Simulation summary

Calculations on tetragonal BaMg₂PtSi in I4mm with DFT (r2SCAN) yield a CIELAB lightness of 80, a CIELAB a* of -5, a CIE 1976 b* coordinate of 7 and a C* (CIELAB color) of 9.
With r²SCAN+rVV10, we obtain for wurtzite zinc sulfide in P6₃mc a ρ of 4.18 g cm⁻³, a formation energy ΔE_cp relative to the most competing phases of -568 meV/atom and a cohesive energy of the solid of 3.34 eV atom⁻¹. When it is measured, the density is 4.09 g/cm³ (wurtzite 2H, X-ray density). When ZnS (zinc blende, F-43m) is measured, the cohesive energy is 609 kJ/mol.
Calculations on Mg3Zn in Cmcm with DFT (r2SCAN) yield a C44 of 33.1 GPa, a C55 of 29.9 GPa and a C66 of 26.0 GPa.
Calculations on orthorhombic Ag₂ICl₂ in Immm with r²SCAN+rVV10 yield a V_zz(Cl) of -2.74 ×10²¹ V/m², a chlorine electric field gradient (EFG) asymmetry parameter of 0.77, a magnitude of e²qQ/h at the Cl site of 5.41 MHz and a highest-frequency Cl NQR line of 2.96 MHz.